First-principles data

Compound  Space group  System  experiment  Method  Remark  Result
BeFH  I2₁2₁2₁, #24  biaxially strained by -1% in the (100) plane  -  r2SCAN  -  lowest zone-center optical phonon frequency (negative if imaginary) 134.0 1/cm; ⟨ε∞⟩ 2.095; static refractive index n(0) averaged over directions 1.447
Ca7VN6  Pbcn  -  -  HSE06  -  max abs(m) in V atomic spheres 0.20 Bohr magnetons
As₂Hg  P2₁/c, #14  -  -  r2SCAN+rVV10  -  ⟨V_Bader⟩(Hg) 28.4 Å^3; ⟨V_Bader⟩(As) 25.4 Å^3
O₈Sn₃Zn₂  C2/m, #12  -  -  r2SCAN  -  electron density-of-states effective mass 0.25 m_e; NC (300 K) 3.1e+18 cm⁻³; energy separation to the next conduction band 3.64 eV; effective mass of a hole (m*h) 3.0 m_e; hole density-of-states effective mass 6.3 m_e; valence-band effective DOS at room temperature 4e+20 cm⁻³
Mn₃O₆Sn  Pc, #7  -  -  HSE06  -  calculated energy band gap 2.03 eV
Hg4STe3  P3m1  -  -  GAM  -  Voigt–Reuss–Hill shear modulus 9.64 GPa; Hill Young's modulus EH 26.01 GPa; single-crystal elastic constant C11 40.17 GPa; single-crystal elastic constant C12 26.45 GPa; single-crystal elastic constant C13 17.34 GPa; single-crystal elastic constant C33 54.73 GPa
Ti4CTe5  C2/m  -  -  r2SCAN+rVV10  -  layer exfoliation energy 28.3 meV/Å²; exfoliation energy 75 meV/atom; monolayer density of states at the Fermi level 0.47 per eV per atom; single-layer work function Φ 4.65 eV; out-of-plane distance between a layer's outermost nuclei 5.51 Å
rutile (titania)  -  niobium atom occupying a titanium lattice site  TiO2 (phase not stated): defect level below the conduction band 0.2 eV (for Nb, donor, impurity ionisation energy)  HSE06  further charges may be stable  transition level ε(+1/0) measured from the VBM 3.07 eV; transition level ε(+1/0) measured down from the CBM 0.33 eV
Mn2CrTaO6  R3  -  -  r2SCAN+U  -  Pugh's ductility index (B/G) 2.17; P-wave velocity VP 6.96 km/s; S-wave velocity VS 3.72 km/s; Debye sound velocity vD 4.15 km/s; Debye temperature θD 557 K; theoretical minimum κL 1.6 W/m-K
S₂Se₄W₃  P-6m2, #187  samarium atom occupying a tungsten lattice site, Wyckoff position 1a (0, 0, 0)  -  HSE06  further charges may be stable; The perfect crystal gains by a distortion that a defect or a carrier set off in another calculation, so it is probably unstable at 0 K, and these numbers are for the undistorted form; 4f levels left out  transition level ε(0/−1) measured from the VBM 0.11 eV; transition level ε(0/−1) measured down from the CBM 0.96 eV
MoFe2AlN  P4/mmm  -  -  r2SCAN  without LO-TO splitting  maximum zone-center phonon frequency (no LO-TO splitting) 634 1/cm
AlZr on amorphous SiO2  -  -  -  r2SCAN with HSE06 band edges  a learned potential made the glass; doubtful  p-type Schottky barrier 5.438 eV